Computed values

## TlBe₂F₅ (#15), free holes
r2SCAN + SOC results
S (300 K, doping 1e+18 cm⁻³): 785 μV K⁻¹
S (300 K, doping 1e+19 cm⁻³): 586 μV K⁻¹
S (300 K, doping 1e+20 cm⁻³): 388 μV K⁻¹
S (300 K, doping 1e+21 cm⁻³): 190 μV K⁻¹

## Hg(OH)F (#19), free holes
HSE06 + SOC results
S (300 K, doping 1e+18 cm⁻³): 626 μV K⁻¹
S (300 K, doping 1e+19 cm⁻³): 430 μV K⁻¹
S (300 K, doping 1e+20 cm⁻³): 247 μV K⁻¹
S (300 K, doping 1e+21 cm⁻³): 107 μV K⁻¹

## IrBr3 (C2/m), holes
HSE06 + SOC results
S (300 K, doping 1e+18 cm⁻³): 689 μV K⁻¹
S (300 K, doping 1e+19 cm⁻³): 492 μV K⁻¹
S (300 K, doping 1e+20 cm⁻³): 302 μV K⁻¹
S (300 K, doping 1e+21 cm⁻³): 138 μV K⁻¹

## SrAg2SnSe2S2 (C2), electrons
r2SCAN + SOC results
remark: The undoped crystal's own electrons and holes change the coefficient by 10 μV/K or more up to 10¹⁸ per cm³ at 600 K and up to 10¹⁹ at 900 K, and the second set's often at heavier doping and lower temperature too. Those values hang on the gap, and on giving electrons and holes the same relaxation time. r2SCAN usually makes a gap too narrow. HSE06 gives these bands a gap of 0.83 eV
S (300 K, doping 1e+18 cm⁻³): -338 μV K⁻¹
S (300 K, doping 1e+19 cm⁻³): -156 μV K⁻¹
S (300 K, doping 1e+20 cm⁻³): -43 μV K⁻¹

## Cd₈Te₇Se (#216), free holes
r2SCAN + SOC results
remark: The undoped crystal's own electrons and holes change the coefficient by 10 μV/K or more up to 10¹⁸ per cm³ at 900 K, and the second set's often at heavier doping and lower temperature too. Those values hang on the gap, and on giving electrons and holes the same relaxation time. r2SCAN usually makes a gap too narrow. HSE06 gives these bands a gap of 1.12 eV
S (300 K, doping 1e+18 cm⁻³): 473 μV K⁻¹
S (300 K, doping 1e+19 cm⁻³): 278 μV K⁻¹
S (300 K, doping 1e+20 cm⁻³): 112 μV K⁻¹
S (300 K, doping 1e+21 cm⁻³): 30 μV K⁻¹

## MgAl₂Cl₈ (#15), free holes
HSE06 + SOC results
remark: The holes are so heavy that they may hop rather than move in bands, which the calculation assumes
S (300 K, doping 1e+18 cm⁻³): 744 μV K⁻¹
S (300 K, doping 1e+19 cm⁻³): 546 μV K⁻¹
S (300 K, doping 1e+20 cm⁻³): 348 μV K⁻¹
S (300 K, doping 1e+21 cm⁻³): 152 μV K⁻¹

## ZnSb₂ (#14), CB electrons
HSE06 + SOC results
S (300 K, doping 1e+18 cm⁻³): -376 μV K⁻¹
S (300 K, doping 1e+19 cm⁻³): -219 μV K⁻¹
S (300 K, doping 1e+20 cm⁻³): -118 μV K⁻¹
S (300 K, doping 1e+21 cm⁻³): -28 μV K⁻¹

## ZnHfN₂ (#156), CB electrons
HSE06 + SOC results
S (300 K, doping 1e+18 cm⁻³): -702 μV K⁻¹
S (300 K, doping 1e+19 cm⁻³): -504 μV K⁻¹
S (300 K, doping 1e+20 cm⁻³): -310 μV K⁻¹
S (300 K, doping 1e+21 cm⁻³): -132 μV K⁻¹